[r²SCAN] ErCuSi (space group P63/mmc): lightness (L*) = 78, CIELAB red-green coordinate a* = 3, b* = 24, CIE 1976 a,b chroma = 24
[r²SCAN] FeCu3Ni3 (space group R3m) (remark: doubtful: it includes the strain energy of another functional's geometry): formation energy per atom = 0.04 eV/atom
[r²SCAN] monoclinic K₂Os₃WO₁₂ (potassium osmium tungsten oxide) (space group Cm, #8): mean-field ordering temperature = 546 K, paramagnetic Curie temperature θ_p = -456 K, magnon band width = 155 meV, maximum magnon propagation speed = 35 km/s, lowest spin-wave speed c_min = 12 km/s
[r²SCAN] beta-tin (space group I4₁/amd, #141): electrical resistivity at 300 K = 11.0 μΩ-cm [lab value: resistivity = 11.5 μΩ cm (293 K, bulk)]
[WC] cubic HfAuCuIn intermetallic (space group F-43m, #216), using the HfPdCuIn cell parameters (remark: doubtful): mean Fermi speed = 7.104 10⁵ m/s
[r²SCAN] monoclinic C₃CdN₃RbS₃ (space group P2₁/c, #14): average Bader charge of Rb = 0.89 e, average Bader charge of Cd = 1.25 e, average Bader charge of C = 0.56 e, average Bader charge of N = -1.41 e, average Bader charge of S = 0.14 e
[HSE] Au₅Zn₂Ga₂ intermetallic, film with its surfaces parallel to the (001) planes, thickness ≈ 10 Å, indices referred to the ordered cell: calculated energy gap = 0.00 eV
[r²SCAN with HSE06 band edges] kesterite copper magnesium tin selenide, Tm-for-Cu substitution, 2c site at fractional coordinates (0, 0.5, 0.25), growth optimized for forming this defect (remark: further charges may be stable): defect formation energy at the valence band maximum (q = +2) = 0.91 eV
[r²SCAN with HSE06 band edges] Cu2GaAlSe2S2 (space group C2), Si on Al's site (remark: further charges may be stable): transition level ε(+/-) measured from the VBM = 2.01 eV, transition level ε(+/-) measured down from the CBM = 0.16 eV
[r²SCAN+rVV10] monoclinic Cs₆AgBr₅ (cesium silver bromide) (space group C2/m, #12): energy above the ground-state hull = 78 meV/atom, cohesive energy per atom = 2.91 eV/atom, calculated density = 3.78 g/cc
[r²SCAN, quasi-harmonic to first order] hexagonal YAgO₂ (yttrium silver oxide) (space group P6₃/mmc, #194): thermodynamic Gruneisen parameter γ_th at T = 300 K from the r2SCAN meta-GGA = 0.59, α_V B_T (300 K, r²SCAN) = 1.23 MPa/K, r2SCAN lattice thermal expansion coefficient (1/a)(da/dT) at 300 K = 4.6 ×10⁻⁶ K⁻¹, axial thermal expansivity along b at T = 300 K from r²SCAN = 4.6 ×10⁻⁶ K⁻¹, c-axis CTE at 300 K (r2SCAN) = 1.9 ×10⁻⁶ K⁻¹
[r²SCAN] orthorhombic CuSi (copper silicide) (space group Immm, #71), dilute limit of Sn doping: solution energy of Sn on the Si site = 0.80 eV, solution energy of Sn on the Si site at saturation = 0.80 eV, relaxation volume of Sn on the Si site = 11.1 Å3
[r²SCAN] CaAu5 (space group F-43m): electrical resistivity at 300 K = 31.0 μΩ-cm
[r²SCAN] cubic C₃CaK₄N₆ (space group Im-3m, #229): formation energy per atom = -0.69 eV/atom
[r²SCAN+rVV10] orthorhombic PtGe (001)/cubic ZrOS (100) interface: minimum atom–atom distance between film and substrate = 1.89 Å, interface dipole barrier = 1.49 eV
[GGA-PBEsol] K2PdTe2 (space group Cmc21): bulk modulus K = 23 GPa
[r²SCAN] tetragonal K₂BaTa₂O₇ (potassium barium tantalum oxide) (space group I4/mmm, #139), temp. 600 K: phonon frequency at which cumulative κ_lat reaches 50% of the total = 81 cm-1, phonon frequency at which cumulative κ_lat reaches 90% of the total = 350 cm-1
[r²SCAN] hexagonal Zn₃Al₄ intermetallic (space group P6/mmm, #191): optical dielectric constant (real part, 633 nm) = -54, imaginary part of the dielectric constant at a wavelength of 633 nm = 24
[r²SCAN+rVV10 with HSE06 band edges] orthorhombic BrCuHgSe (space group Pmma, #51), Br-on-Se antisite, reservoirs: phases into which the host would decompose: defect formation energy at the valence band maximum (q = +1) = 0.11 eV, defect formation energy at the valence band maximum (q = -1) = 1.87 eV
[r²SCAN+rVV10] trigonal Ba₃OS₂ (space group P-3m1, #164): heat capacity per unit mass at constant volume and 298 K = 0.291 kJ/(kg K)
[r²SCAN with HSE06 band edges] Ba3Ir(CN)3 (space group P63/m), O on N's site, in the growth that favours it most (remark: further charges may be stable): energy of defect formation with the Fermi level at the gap centre = 1.86 eV
[r²SCAN+rVV10] orthorhombic PdP₂O₆ (010)/cubic InAs (110) interface: minimum atom–atom distance between film and substrate = 2.16 Å
[r²SCAN] monoclinic RbGaP₂ (rubidium gallium phosphide) (space group P2₁, #4): calculated energy gap = 1.93 eV
[r²SCAN] cubic Cd₃ZnS₄ (cadmium zinc sulfide) (space group P-43m, #215), temp. 300 K: Λ_median of heat-carrying phonons = 140 nm, κ-weighted median phonon speed = 2.0 km/s, thermal-conductivity-weighted median phonon lifetime = 64 ps